DFT results

La3Ag3In8 (Immm) by r2SCAN meta-GGA => shear modulus of elasticity 34.5 GPa, Young's modulus (Y) 87.7 GPa, Poisson coefficient 0.27, volumetric mass density 7.86 g/cc, bulk modulus 64.1 GPa, universal anisotropy factor A_U 0.65